First-principles data

Q: What does r2SCAN+U+rVV10 give for CoSr2O3 [Immm]?
A: The lowest optical vibration is -60 cm⁻¹.

Q: What does r2SCAN+U give for columbite nickel niobate?
A: The lowest optical vibration is 77 cm⁻¹.